| compound | symmetry | functional | result |
|---|---|---|---|
| tetragonal AgGa2AsSe2 | I-4m2 | r2SCAN+rVV10 | average phonon frequency of the Ag atoms 75 cm⁻¹; average phonon frequency of the Ga atoms 174 cm⁻¹; average phonon frequency of the As atoms 192 cm⁻¹; average phonon frequency of the Se atoms 152 cm⁻¹ |
| cubic Mg6MnSe8 | Fm-3m | DFT-r2SCAN | average phonon frequency of the Mg atoms 206 cm⁻¹; average phonon frequency of the Mn atoms 209 cm⁻¹; average phonon frequency of the Se atoms 136 cm⁻¹ |
| In3SeF7 | P3m1 | r2SCAN+rVV10 | average phonon frequency of the In atoms 156 cm⁻¹; average phonon frequency of the Se atoms 160 cm⁻¹; average phonon frequency of the F atoms 282 cm⁻¹ |
| orthorhombic LiY2Ti2O5S2 | Immm | DFT-r2SCAN | first moment of the normalized phonon density of states 313 cm⁻¹; Debye temperature from the first moment of the phonon density of states 600 K; maximum phonon gap 0 cm⁻¹; phonon zero-point energy EZP 58.2 meV atom⁻¹; heat capacity per unit mass at constant volume and 298 K 0.573 J/(g K) |
| monoclinic SrInF5 | C2/c | DFT-r2SCAN | average phonon frequency of the Sr atoms 144 cm⁻¹; average phonon frequency of the In atoms 189 cm⁻¹; average phonon frequency of the F atoms 256 cm⁻¹ |
| G-type La2Si2O7 | - | DFT-r2SCAN | average phonon frequency of the La atoms 131 cm⁻¹; average phonon frequency of the Si atoms 596 cm⁻¹; average phonon frequency of the O atoms 464 cm⁻¹ |
| PbCl2-type EuCl2 | - | r2SCAN+rVV10 | average phonon frequency of the Eu atoms 81 cm⁻¹; average phonon frequency of the Cl atoms 164 cm⁻¹ |
| triclinic BiVO(PO4) | P-1 | r2SCAN+U | average phonon frequency of the Bi atoms 108 cm⁻¹; average phonon frequency of the V atoms 253 cm⁻¹; average phonon frequency of the P atoms 632 cm⁻¹; average phonon frequency of the O atoms 484 cm⁻¹ |
| orthorhombic Ag2PdO2 | Immm | DFT-r2SCAN | first moment of the normalized phonon density of states 226 cm⁻¹; Debye temperature from the first moment of the phonon density of states 434 K; maximum phonon gap 0 cm⁻¹; phonon zero-point energy EZP 42.1 meV atom⁻¹; heat capacity per unit mass at constant volume and 298 K 0.308 J/(g K) |
| tetragonal In4GeSb2Te | I-42m | r2SCAN+rVV10 | average phonon frequency of the In atoms 111 cm⁻¹; average phonon frequency of the Ge atoms 172 cm⁻¹; average phonon frequency of the Sb atoms 122 cm⁻¹; average phonon frequency of the Te atoms 101 cm⁻¹ |
| cubic NiO | - | r2SCAN+U | average phonon frequency of the Ni atoms 232 cm⁻¹; average phonon frequency of the O atoms 418 cm⁻¹ |
| HfZrN2 | P63/mmc | DFT-r2SCAN | first moment of the normalized phonon density of states 353 cm⁻¹; Debye temperature from the first moment of the phonon density of states 676 K; maximum phonon gap 183 cm⁻¹; phonon zero-point energy EZP 65.6 meV atom⁻¹; heat capacity per unit mass at constant volume and 298 K 0.257 J/(g K) |
| vlodavetsite (Ca2Al(SO4)2ClF2·4H2O) | - | DFT-r2SCAN | average phonon frequency of the Ca atoms 217 cm⁻¹; average phonon frequency of the Al atoms 435 cm⁻¹; average phonon frequency of the H atoms 1694 cm⁻¹; average phonon frequency of the S atoms 682 cm⁻¹; average phonon frequency of the Cl atoms 140 cm⁻¹; average phonon frequency of the O atoms 486 cm⁻¹ |
| tetragonal Ag2CuSbSe4 | I-42m | r2SCAN+rVV10 | average phonon frequency of the Ag atoms 76 cm⁻¹; average phonon frequency of the Cu atoms 121 cm⁻¹; average phonon frequency of the Sb atoms 135 cm⁻¹; average phonon frequency of the Se atoms 138 cm⁻¹ |
| monoclinic Ba2Ni(OH)6 | P2_1/c | r2SCAN+U | average phonon frequency of the Ba atoms 99 cm⁻¹; average phonon frequency of the Ni atoms 199 cm⁻¹; average phonon frequency of the O atoms 340 cm⁻¹; average phonon frequency of the H atoms 1633 cm⁻¹ |
| cubic ZrRuIrGa | F-43m | DFT-r2SCAN | first moment of the normalized phonon density of states 170 cm⁻¹; Debye temperature from the first moment of the phonon density of states 326 K; maximum phonon gap 20 cm⁻¹; phonon zero-point energy EZP 31.6 meV atom⁻¹; heat capacity per unit mass at constant volume and 298 K 0.207 J/(g K) |
| orthorhombic Sr3LaMnCrO8 | Amm2 | r2SCAN+U | average phonon frequency of the Sr atoms 151 cm⁻¹; average phonon frequency of the La atoms 135 cm⁻¹; average phonon frequency of the Mn atoms 348 cm⁻¹; average phonon frequency of the Cr atoms 321 cm⁻¹; average phonon frequency of the O atoms 394 cm⁻¹ |
| tetragonal Ba3FeSbO7 | I4mm | r2SCAN+U | average phonon frequency of the Ba atoms 112 cm⁻¹; average phonon frequency of the Fe atoms 238 cm⁻¹; average phonon frequency of the Sb atoms 239 cm⁻¹; average phonon frequency of the O atoms 370 cm⁻¹ |
| tetragonal CaYSe2F | P4/nmm | DFT-r2SCAN | average phonon frequency of the Ca atoms 175 cm⁻¹; average phonon frequency of the Y atoms 145 cm⁻¹; average phonon frequency of the Se atoms 127 cm⁻¹; average phonon frequency of the F atoms 256 cm⁻¹ |
| Sc3FeC4 | Immm | DFT-r2SCAN | average phonon frequency of the Sc atoms 265 cm⁻¹; average phonon frequency of the Fe atoms 242 cm⁻¹; average phonon frequency of the C atoms 564 cm⁻¹ |
| MgCdS2 | I41/amd | DFT-r2SCAN | average phonon frequency of the Mg atoms 201 cm⁻¹; average phonon frequency of the Cd atoms 97 cm⁻¹; average phonon frequency of the S atoms 211 cm⁻¹ |
| orthorhombic HoAsS | Pnma | DFT-r2SCAN | first moment of the normalized phonon density of states 171 cm⁻¹; Debye temperature from the first moment of the phonon density of states 329 K; maximum phonon gap 0 cm⁻¹; phonon zero-point energy EZP 31.9 meV atom⁻¹; heat capacity per unit mass at constant volume and 298 K 0.258 J/(g K) |
| TiPtGa | P63/mmc | DFT-r2SCAN | average phonon frequency of the Ti atoms 192 cm⁻¹; average phonon frequency of the Pt atoms 105 cm⁻¹; average phonon frequency of the Ga atoms 177 cm⁻¹ |
| trigonal BaPtRhO6 | P312 | DFT-r2SCAN | first moment of the normalized phonon density of states 346 cm⁻¹; Debye temperature from the first moment of the phonon density of states 664 K; maximum phonon gap 56 cm⁻¹; phonon zero-point energy EZP 64.4 meV atom⁻¹; heat capacity per unit mass at constant volume and 298 K 0.325 J/(g K) |